{"formula": "Co₃Si (cobalt silicide)", "sg": "No. 225", "case": "double counting: fixed, bands: pbesol, kelvin: 600", "xc": "PBEsol+DMFT at 600 K with a fixed double counting, paramagnetic", "band gap of the paramagnetic state from DMFT [eV]": 0.0, "max. long-lived local moment mz (DMFT, PM phase) [μB]": 1.61, "largest DMFT instantaneous on-site magnetic moment (z component) [μB]": 1.85, "lab value": "Co3Si (phase not stated): band gap = 0 eV (metallic, no gap)"}
{"formula": "molybdenum disulfide", "sg": "No. 194", "case": "vacant Mo site (VMo)", "xc": "r2SCAN+rVV10 with HSE06 band edges", "remark": "The perfect crystal gains by a distortion that a defect or a carrier set off in another calculation, so it is probably unstable at 0 K, and these numbers are for the undistorted form", "number of singly occupied orbitals in the -1 charge state": 1, "number of singly occupied orbitals in the -4 charge state": 0.00}
{"formula": "Mg2Ru2Ga", "sg": "P4/mbm", "xc": "r2SCAN", "absolute value of eQV_zz/h at the ruthenium nucleus [MHz]": 83.6, "highest Ru NQR frequency [MHz]": 23.4, "Vzz(Ga) [×10²¹ V/m²]": 16.4, "η of the EFG at Ga": 0.00, "absolute value of eQV_zz/h at the gallium nucleus [MHz]": 67.9, "highest Ga NQR frequency [MHz]": 34.0}
{"formula": "Ca₃ScHf₂As₆ (calcium scandium hafnium arsenide)", "sg": "No. 12", "xc": "r2SCAN", "Drude plasma energy ħΩ_p [eV]": 2.73, "root-mean-square Fermi velocity [×10⁵ m/s]": 5.63, "ρ0 × λ [×10⁻¹⁶ Ω m²]": 38.9, "minimum plasma frequency [eV]": 2.11, "largest principal value of ωp [eV]": 3.00, "ρ × λ (best axis) [×10⁻¹⁶ Ω m²]": 31.9}
{"formula": "Nb₃Te₂ (niobium telluride)", "sg": "No. 139", "xc": "vdW-DF3-opt2", "E_f [eV/atom]": -0.34}
{"formula": "V2WRu5", "sg": "Pbam", "case": "99Ru Mössbauer spectrum", "xc": "r2SCAN", "⟨δ⟩ relative to Ru metal [mm/s]": -0.01}
{"formula": "SrRh₂Ge (strontium rhodium germanide)", "sg": "No. 63", "xc": "r2SCAN", "hyperbolic window width [eV]": 0.00, "average interband dielectric loss factor ε″ over the 800–2500 nm band": 37}
{"formula": "Ti-Ru-Fe-Al compound TiRuFeAl", "sg": "No. 216", "case": "Os substitutional on Ru (OsRu), 1 in 8", "xc": "PBEsol+DMFT", "largest screened d-shell local moment in the paramagnetic phase [μB]": 0.673, "maximum instantaneous local moment of a d shell [μB]": 1.824}
{"formula": "Ti₄O₄N", "sg": "No. 87", "case": "(130)-oriented surface", "xc": "r2SCAN", "work function φ [eV]": 2.44}
{"formula": "Hf-Ir-Zn compound HfIr₂Zn", "sg": "No. 123", "xc": "r2SCAN", "DOS at the Fermi level (SOC included) [per eV per atom]": 0.19, "cohesive energy Ec including the spin-orbit interaction [eV/atom]": 5.84}
{"formula": "wurtzite AlN", "sg": "P63mc", "case": "interstitial Au", "xc": "r2SCAN with HSE06 band edges", "remark": "further charges may be stable", "free-to-bound emission linewidth at 300 K (hole capture in charge state -1) [eV]": 0.61}
{"formula": "Cs2PdH4", "sg": "P42/mnm", "case": "(100) surface, 9.2 Å film", "xc": "PBEsol", "surface energy σ [J m⁻²]": 0.18}
{"formula": "KVO(AsO4)", "sg": "Pna21", "xc": "r2SCAN+U", "calculated E_gap [eV]": 1.36}
{"formula": "TiNbO4", "sg": "I41md", "case": "(100) surface, ending in O over TiNbO2, from the bulk band edges", "xc": "HSE06", "E_vac − E_CBM [eV]": 4.28}
{"formula": "Ca-La-Ni-Sn compound CaLaNi₄Sn₂", "sg": "No. 187", "xc": "r2SCAN", "mean Bader charge on calcium atoms [e]": 1.40, "mean Bader charge on lanthanum atoms [e]": 1.47, "mean Bader charge on nickel atoms [e]": -0.59, "mean Bader charge on tin atoms [e]": -0.26}
{"formula": "SrCa₂SnTe₄ (strontium calcium tin telluride)", "sg": "No. 10", "case": "(101̄)-oriented surface, outermost layer CaSnTe₂, subsurface SrCaTe₂, from the bulk band edges", "xc": "HSE06", "E_vac − E_CBM [eV]": 2.97}
{"formula": "Hg₂InSe (mercury indium selenide)", "sg": "No. 12", "xc": "r2SCAN+rVV10", "mean Bader charge on mercury atoms [e]": -0.03, "mean Bader charge on indium atoms [e]": 0.87, "mean Bader charge on selenium atoms [e]": -0.81}
{"formula": "Li₃Zr₂TiRh₃Sn₂Ge", "sg": "No. 44", "xc": "r2SCAN+rVV10 with the gap of HSE06, with independent particles", "highest principal refractive index n_max (1550 nm)": 4.22}
{"formula": "ZnCoGeO₄", "sg": "No. 91", "xc": "r2SCAN+U", "number of 4p electrons per germanium atom in filled states": 0.9, "barycentre of the filled part of the Ge 4p band referenced to the valence band edge Ev [eV]": -5.60, "number of 2p electrons per oxygen atom in filled states": 5.2, "barycentre of the filled part of the O 2p band referenced to the valence band edge Ev [eV]": -3.71}
{"formula": "Nb12Ge3As", "sg": "Pmmm", "xc": "r2SCAN", "Vzz(As) [×10²¹ V/m²]": 0.19, "η of the EFG at As": 0.03, "absolute value of eQV_zz/h at the arsenic nucleus [MHz]": 1.46, "highest As NQR frequency [MHz]": 0.730}
{"formula": "C14H11ClN2OS", "sg": "P-1", "xc": "r2SCAN+rVV10", "number of 2p electrons per carbon atom in filled states": 2.7, "barycentre of the filled part of the C 2p band referenced to the valence band edge Ev [eV]": -5.19, "number of 1s electrons per hydrogen atom in filled states": 0.7, "barycentre of the filled part of the H 1s band referenced to the valence band edge Ev [eV]": -6.43, "number of 2p electrons per oxygen atom in filled states": 4.6, "barycentre of the filled part of the O 2p band referenced to the valence band edge Ev [eV]": -3.99}
{"formula": "a-Sn₀.₀₅Ge₀.₂₆Se₀.₆₉", "xc": "r2SCAN+rVV10", "remark": "a learned potential made the glass", "electronic contribution to the dielectric constant": 6.66, "static dielectric constant": 9.98}
{"formula": "Nb12IrPt3", "sg": "Pmmm", "xc": "r2SCAN", "4d-projected local density of states at the Fermi level per eV per niobium atom": 1.14, "5d-projected local density of states at the Fermi level per eV per iridium atom": 0.40, "5d-projected local density of states at the Fermi level per eV per platinum atom": 0.61}
{"formula": "L12 Zr₃Al", "xc": "optB86b-vdW", "elastic modulus C33 [GPa]": 153, "elastic modulus C44 [GPa]": 77.1, "elastic modulus C66 [GPa]": 77.1}
{"formula": "Mg₂VWO₆ (magnesium vanadium tungsten oxide)", "sg": "No. 14", "xc": "r2SCAN+U", "Vzz(Mg) [×10²¹ V/m²]": -1.79, "η of the EFG at Mg": 0.29, "absolute value of eQV_zz/h at the magnesium nucleus [MHz]": 8.63, "highest Mg NQR frequency [MHz]": 2.55, "Vzz(V) [×10²¹ V/m²]": -5.60, "η of the EFG at V": 0.94}
{"formula": "Zr-Co-Ga compound Zr₃CoGa₅", "sg": "No. 189", "xc": "r2SCAN", "absorption cross section per particle volume (C_abs/V) for a small sphere immersed in water, 400 to 700 nm [μm²/μm³]": 11, "absorption cross section per particle volume (C_abs/V) for a small sphere immersed in water, 700 to 1350 nm [μm²/μm³]": 3.2}
{"formula": "BaCuScSe₃ (barium copper scandium selenide)", "sg": "No. 63", "case": "hole carriers", "xc": "r2SCAN + SOC", "remark": "The undoped crystal's own electrons and holes change the coefficient by 10 μV/K or more up to 10¹⁸ per cm³ at 900 K, and the second set's often at heavier doping and lower temperature too. Those values hang on the gap, and on giving electrons and holes the same relaxation time. r2SCAN usually makes a gap too narrow. HSE06 gives these bands a gap of 1.37 eV", "(PF/τ)_max (300 K) [×10¹⁰ W/(m K² s)]": 5.0, "(PF/τ)_max (600 K) [×10¹⁰ W/(m K² s)]": 15, "(PF/τ)_max (900 K) [×10¹⁰ W/(m K² s)]": 25}
{"formula": "Sc₄GaO (scandium gallium oxide)", "sg": "No. 63", "xc": "r2SCAN", "number of 3d electrons per scandium atom in filled states": 1.9, "EF-referenced center of mass of the occupied Sc 3d partial DOS [eV]": -1.59, "number of 4s electrons per gallium atom in filled states": 1.2, "EF-referenced center of mass of the occupied Ga 4s partial DOS [eV]": -6.65, "number of 4p electrons per gallium atom in filled states": 2.8, "EF-referenced center of mass of the occupied Ga 4p partial DOS [eV]": -2.23}
{"formula": "SrAlH₅ (strontium aluminum hydride)", "sg": "No. 57", "case": "n-type conduction", "xc": "HSE06 + SOC", "thermopower S with 1e+18 carriers/cm³ at 300 K [μV K⁻¹]": -459, "thermopower S with 1e+19 carriers/cm³ at 300 K [μV K⁻¹]": -264, "thermopower S with 1e+20 carriers/cm³ at 300 K [μV K⁻¹]": -98}
{"formula": "Ta-Fe-Pt compound Ta₄FePt", "sg": "No. 124", "case": "(101)-oriented surface, 7.9 Å film", "xc": "EAM (force field)", "surface energy σ [J m⁻²]": 2.20}
{"formula": "Ti-Ta-Nb compound Ti₂Ta₂Nb₅", "sg": "No. 2", "xc": "r2SCAN", "Vzz(Ti) [×10²¹ V/m²]": 1.00, "η of the EFG at Ti": 0.98, "absolute value of eQV_zz/h at the titanium nucleus [MHz]": 5.96, "highest Ti NQR frequency [MHz]": 1.15, "Vzz(Ta) [×10²¹ V/m²]": -5.28, "η of the EFG at Ta": 0.47}
{"formula": "SrP₂ (strontium phosphide)", "sg": "No. 14", "case": "n-type conduction", "xc": "HSE06 + SOC", "thermopower S with 1e+18 carriers/cm³ at 900 K [μV K⁻¹]": -614, "thermopower S with 1e+19 carriers/cm³ at 900 K [μV K⁻¹]": -418, "thermopower S with 1e+20 carriers/cm³ at 900 K [μV K⁻¹]": -236, "thermopower S with 1e+21 carriers/cm³ at 900 K [μV K⁻¹]": -114}